At the LDA level, cubic CaTi2S4 (No. 227) (remark: another spin order may be lower) shows a net magnetic moment of 1.17 μB per formula unit.